Computed values

r²SCAN predicts that IrOs4ReSc2B2 (P4/mbm, tetragonal) has a heat of formation of -0.52 eV atom⁻¹.

r²SCAN predicts that Y2Zn17 (R-3m) has an intraband plasma frequency of 4.30 eV, a root-mean-square Fermi velocity of 7.37 ×10⁵ m/s, a figure of merit ρ_0λ of 20.4 ×10⁻¹⁶ Ω m², a minimum plasma frequency of 4.26 eV, an ω_p,max of 4.40 eV and a resistivity × MFP along the best axis of 20.1 ×10⁻¹⁶ Ω m².

r²SCAN gives WTaTi3 (C2/m, monoclinic) a λ at the reflectance dip of 440 nm and a reflectivity at the dip of 47 %.

r²SCAN predicts that IrCdBa2O6 (Fm-3m, cubic) has a magnitude of the spin contribution to the iridium magnetic moment in the presence of SOC of 1.09 μB and a magnitude of the spin contribution to the oxygen magnetic moment in the presence of SOC of 0.17 μB.

WC gives Ni2In-type BaF2 (pressure: 16 GPa) an electron effective mass of 0.53 mₑ.

r²SCAN gives ordered Sr0.25Ca0.75S (P4/mmm, tetragonal) an E_above_hull of 21 meV per atom, a cohesive energy of 4.92 eV atom⁻¹ and a ρ of 2.87 g cm⁻³.

Stillinger-Weber (force field) predicts that ordered Hg0.5Zn0.5Se (P-4m2, tetragonal) (remark: without LO-TO splitting) has a maximum zone-center phonon frequency (no LO-TO splitting) of 310 1/cm.

phonons alone in r²SCAN, at 300 K predicts that Ge3Te4 (R-3m, rhombohedral) has an electron mean free path λ at room temperature (r2SCAN) of 2.9 nm.

r²SCAN gives Hf2B (P-3m1, trigonal) a volume per atom of 18.1 Å³ per atom.

r²SCAN+rVV10 gives Ge5C2F2 (P-1, triclinic) a heat of formation of -0.67 eV atom⁻¹.

r²SCAN with HSE06 band edges predicts that the point defect Mg_{In} in SnIn2ZnP4 (I-42m, tetragonal) (growth conditions most conducive to defect formation) has an E_form (E_F at midgap) of 0.46 eV.

r²SCAN shifted to the HSE06 gap predicts that ZnKSeF (P6_3mc, hexagonal) has an absorption threshold for vertical transitions at α = 1 μm⁻¹ of 3.17 eV, a computed absorption onset relative to the band gap of 0.01 eV, an absorption threshold for vertical transitions at α = 10 μm⁻¹ of 3.56 eV, a 589 nm absorption coefficient due to k-conserving transitions of 0.00 per μm and an ideal PCE at 0.5 μm absorber thickness (direct transitions only) of 3.0 %.

r²SCAN gives Sr2Au17 (R-3m) a 4d-projected local density of states at the Fermi level per eV per strontium atom of 0.20 and a 5d-projected local density of states at the Fermi level per eV per gold atom of 0.060.

r²SCAN gives ordered W0.25Mo0.75 (Immm, orthorhombic) an unscreened Drude ħω_p of 8.02 eV, a minimum Drude plasma frequency over polarization directions of 7.94 eV, a lowest volume plasmon energy E_p of 11.02 eV, a total solar absorptance of an opaque surface of 35 %, a daylight transmission at 10 nm thickness of 14 % and a spectral width of the indefinite-permittivity range of 0.00 eV.

r²SCAN predicts that Sc6Se5 (C2/m) has a heat of formation of -1.61 eV atom⁻¹.

r²SCAN gives ZrRuB4 (Cmmm) an absorption cross section per particle volume (C_abs/V) for a small sphere immersed in water, 400 to 700 nm of 13 μm²/μm³ and an absorption cross section per particle volume (C_abs/V) for a small sphere immersed in water, 700 to 1350 nm of 5.0 μm²/μm³.